Computed values

rhombohedral FeCo2Ni2 (10-11) [R-3m, No. 166], 6.4 Å thick layer / PBEsol / average nearest-neighbor distance ⟨dNN⟩ 2.387 angstrom / z_max − z_min of the slab's atomic positions 5.677 angstrom / shortest interatomic distance 2.353 angstrom
hexagonal TiSe2 [P63/mmc, No. 194] / r2SCAN+D3(BJ) / bulk elastic modulus 42 GPa
monoclinic Zn5GaAl6 [C2/m, No. 12] / r2SCAN / real relative permittivity (n² − k²) at 633 nm -30 / imaginary permittivity ε″ at 633 nm 38
hexagonal Ir2Al5 [P63/mmc, No. 194] / r2SCAN / mean net atomic charge of Ir from Bader analysis -4.87 e / mean net atomic charge of Al from Bader analysis 1.95 e
BaAgCu2Cl6 [P-1] / r2SCAN+U+rVV10 / orbital-resolved DOS at EF for Ag 4d (eV⁻¹ per Ag atom) 0.25 / orbital-resolved DOS at EF for Ba 5d (eV⁻¹ per Ba atom) 0.036 / orbital-resolved DOS at EF for Cu 3d (eV⁻¹ per Cu atom) 1.14 / orbital-resolved DOS at EF for Cl 3p (eV⁻¹ per Cl atom) 0.25
Zr2Nb2C3 [R-3m] / r2SCAN+rVV10, from the optical spectrum / free-carrier plasma energy 3.81 eV
triclinic C20H26MnN4O12S2 [P-1, No. 2] / r2SCAN+rVV10 shifted to the HSE06 gap / theoretical absorption onset relative to the band gap 0.68 eV / E_onset (direct absorption, α = 10/μm) 5.31 eV / direct contribution to the absorption coefficient at 589 nm 0.00 per μm / maximum theoretical PV efficiency for a 0.5-micrometer-thick absorber (direct absorption only) 2.8 %
monoclinic Ca2V2O7 [C2/m, No. 12] / r2SCAN+D3(BJ) (remark: doubtful) / electron effective mass m* 2.08 m_0
rhombohedral BaPdCdGa [R3m, No. 160], uniaxial [0001] strain of -1% / r2SCAN / mean density of states in a window of roughly ±0.2 eV centred on EF 0.576 states/eV per atom / mean magnitude of the group velocity on the Fermi surface 5.031 10⁵ m/s / E_strain 0.406 meV atom⁻¹ / σ_uniaxial (tensile > 0) -0.412 GPa
rhombohedral Si2GeSn [R-3m, No. 166] / HISS / volume per atom 24 Å3/atom
orthorhombic SrIn4S7 [Pmmn, No. 59] / r2SCAN + spin-orbit coupling / r2SCAN Eg w/ SOC 2.00 eV
orthorhombic Mn3SiC [Cmcm, No. 63] / r2SCAN / modulus of rigidity 91.2 GPa / modulus of elasticity in tension 235 GPa / Poisson's ratio σ 0.29 / mass density 6.24 g/cc / incompressibility K 186 GPa / A^U 1.0
hexagonal Rb5Tl9 [P-62m, No. 189] / r2SCAN / orbital-resolved DOS at EF for Tl 6s (eV⁻¹ per Tl atom) 0.071 / orbital-resolved DOS at EF for Tl 6p (eV⁻¹ per Tl atom) 0.52
tetragonal V5Si2P [I4/mcm, No. 140] / r2SCAN / CIE L* 78 / CIELAB red-green coordinate a* -2 / CIELAB b* (+ yellow, − blue) 3 / C* (CIELAB color) 4
DyPt4In4 [P63/mmc] / r2SCAN / ρλ along the worst axis 51.0 ×10⁻¹⁶ Ω m²
monoclinic LaRh3P2 [C2/m, No. 12] / r2SCAN / plasma frequency 2.10 eV / rms Fermi velocity ⟨v_F²⟩^(1/2) 2.91 ×10⁵ m/s / electrical resistivity times electron MFP 36.3 ×10⁻¹⁶ Ω m² / minimum plasma frequency 1.37 eV / ωp,max 2.39 eV / ρ × λ (best axis) 27.5 ×10⁻¹⁶ Ω m²
orthorhombic KSbF4 [Pmmn, No. 59] / r2SCAN / wavenumber of the most intense infrared band 241 cm⁻¹ / integrated IR intensity (strongest peak) 151 km/mol / infrared intensity sum 1685 km/mol / highest polar longitudinal optical phonon frequency 569 cm⁻¹
rhombohedral TiNb2Si2C5 [R3m, No. 160] / r2SCAN-L / formation energy per atom 0.0 eV per atom
triclinic C20H18N4O4 [P-1, No. 2] / r2SCAN+rVV10 shifted to the HSE06 gap / RI at 589 nm (vibration direction 35° from b) 1.58 / RI at 589 nm (52° from the c axis) 1.93 / n (λ = 589 nm, E at 36° to a) 2.30
trigonal MgPaSbO6 [P-31c, No. 163] / r2SCAN / volume per atom 12 Å3/atom
Zr2CoPdZn [P21/m] / r2SCAN / number of electrons in occupied 3d states per Zn atom 9.9 / occupied Zn 3d band center relative to the Fermi level -7.32 eV
tetragonal CaPd8Pt4 [I4/mmm, No. 139] / r2SCAN / plasma frequency 3.75 eV / rms Fermi velocity ⟨v_F²⟩^(1/2) 2.80 ×10⁵ m/s / electrical resistivity times electron MFP 11.3 ×10⁻¹⁶ Ω m² / minimum plasma frequency 3.26 eV / ωp,max 4.57 eV / ρ × λ (best axis) 7.74 ×10⁻¹⁶ Ω m²
InGaAl2O6 [C2/c] / HSE06 / theoretical energy band gap 3.5 eV
rhombohedral Au2AgZn4 (10-11) [R-3m, No. 166], 7.4 Å thick layer / HSEsol / theoretical energy band gap 0.0 eV